First-principles data

Calculations on ordered Mg0.5Zn0.5Ge2O5 (C2) with DFT-HSE06 yield a conventional cell volume (32 atoms) of 360.2 Å³.
With DFT-r2SCAN, we obtain for ordered Zr0.75Ti0.25Ta4N6 (P312) a conventional cell volume of 492.8 Å³ and a number of atoms in the cell of 44.
With DFT-r2SCAN, we obtain for ScPt2Zn3 (P6/mmm) a conventional cell volume (Z = 1) of 96.67 Å³.
Calculations on NbVGe2Sb2 (P4mm) with DFT-r2SCAN yield a conventional cell volume of 109.3 Å³ and a number of formula units Z of 1.